With r2SCAN with HSE06 band edges, we obtain for a hydrogen interstitial defect in TiNaCsO$_3$ (Cmcm) a (+/0) donor level above the valence band of 3.90 eV and a (+/0) donor level below the conduction band of 1.26 eV. Calculations on a (210)-oriented ZnNiLa surface (Pnma) with RPBE yield an adsorption energy of intact N$_2$ (RPBE) of -0.23 eV. With r2SCAN, we obtain for Li$_2$RbAs (Fm-3m) a ΔH$_f$ of -0.5 eV/atom. Calculations on B on N's site next to B on N's site in h-BN (P63/mmc) with HSE06 (remark: B_N(+1) may not be converged) yield a binding energy (> 0 is attractive) for Fermi energy at the valence band edge of 2.78 eV. With r2SCAN, we obtain for Ir$_3$Ru$_3$Hf$_2$ (Pmmm) an ε′(633 nm) of -11 and an imaginary permittivity ε″ at 633 nm of 23. Calculations on a (100)-oriented Y$_4$SiGeS$_2$ surface (I-4m2) (11.3 Å thick layer) with optB88-vdW (remark: doubtful: it includes the strain energy of another functional's geometry) yield an E$_{surf}$ of 0.9 J m-2. With r2SCAN, we obtain for BaFe2AsN2 (P21/m) a fractional change in magnetic moment per fractional change in volume of 1.31 and a bulk modulus −V(∂P/∂V) of 45.3 GPa. With r2SCAN, we obtain for In$_2$Ca$_2$O$_5$ (I-42m) a volume per atom of 15 Å³/atom. With r2SCAN shifted to the HSE06 gap, we obtain for NpSc$_2$AuO$_8$ (C2/m) a theoretical absorption onset relative to the band gap of 0.42 eV, an E$_{onset}$ (direct absorption, α = 10/μm) of 3.57 eV, a coefficient of direct absorption for 589 nm light of 0.00 per μm and an ideal solar cell efficiency for a 0.5 μm thick absorber with direct absorption only of 6.4 %. Calculations on Au$_2$GeMoO$_6$ (P-4) with r2SCAN yield a density ρ of 7.79 g/cm3, a decomposition energy (negative if stable) of 122 meV atom⁻¹, a cohesive energy per atom of 4.61 eV/atom and a DOS(E$_F$) of 0.14 per eV per atom. Calculations on the (100) surface of CrNb2Se4 (C2/m) (ending in half a plane of Cr over Se) with r2SCAN yield a Cr surface-atom displacement along the outward normal, referenced to the slab center of -0.37 Å. With r2SCAN+rVV10, we obtain for Zr2SbSe6 (C2/m) an Im ε$_{inter}$ at ħω = 3 eV of 7.9 and an Im ε$_{inter}$ at ħω = 5 eV of 14. With HSE06, we obtain for Cr$_2$Ca$_3$O$_7$ (I4/mmm) a theoretical band gap of 2.3 eV. Calculations on AgCo2F12 (P-1) with r2SCAN+U+rVV10 yield a theoretical band gap of 0.8 eV. With r2SCAN+rVV10 with HSE06 band edges, we obtain for a substitutional phosphorus impurity at the sulfur site in rhombohedral BS a zero-phonon line (ZPL) for electron capture at q = 0 of 2.04 eV, a structural relaxation energy after a defect of charge 0 captures an electron of 0.21 eV, an average vibrational quantum for electron capture by a centre of charge 0 of 77 meV, a lower bound on the Huang–Rhys factor S for electron capture in charge state 0 of 2.7, a classical energy barrier to non-radiative electron capture by the defect in charge state 0 of 4.03 eV and a free-to-bound emission peak (radiative electron capture, initial q = 0) of 1.84 eV. With TASK, we obtain for YLiF$_4$ (P4/mmm) a hole effective mass (harmonic mean over directions) of 2.431 m_0. Calculations on an oxygen self-interstitial in glassy Y$_{40}$O$_{60}$ (at.%) (averaged over sites, E$_F$ = E$_{VBM}$, relative to O$_2$ molecules) with r2SCAN (remark: the same calculation in HSE06 failed its lab check; a learned potential made the glass) yield a formation energy in charge state +1 of -0.29 eV, a formation energy in charge state 0 of -0.04 eV, a formation energy in charge state -1 of 0.99 eV and a formation energy in charge state -2 of 1.56 eV. Calculations on Rb2SnSe2S (P-1) with r2SCAN+rVV10 yield a hole band mass in a direction inclined at 5° to [100] of 1.6 m_0, a hole effective mass at 9° from the normal to the ab plane of 4.4 m_0 and a m$_h$* (2° from b*) of 40 m_0. Calculations on P$_2$S$_7$ (P2$_1$/c) with r2SCAN+rVV10 yield a hole effective mass along a of 0.84 m_0, an out-of-plane hole effective mass (⊥ ab) of 3.8 m_0 and a m$_h$* (∥ b) of 4.2 m_0. With r2SCAN+rVV10, we obtain for P3221 SiO2(01-11) on Ia-3 In2O3(100) a minimum distance across the interface d$_{min}$ of 1.58 Å. With PBEsol0, we obtain for AgCs$_3$F$_4$ (Immm) a theoretical band gap of 4.7 eV. With r2SCAN+rVV10, we obtain for Ge$_3$As$_2$P (C2/m) a ΔH$_f$ of 0.0 eV/atom. With r2SCAN+rVV10, we obtain for Fm-3m TiC(100) on P63/mmc Ti(10-10) a W$_{sep}$ of 3.95 J m-2, a minimum distance across the interface d$_{min}$ of 2.09 Å and a contact potential difference Φ(TiC) − Φ(Ti) of 0.56 eV. Calculations on Y$_2$BaO$_4$ (Fd-3m) with r2SCAN50 yield a theoretical minimum direct band gap of 8.370 eV.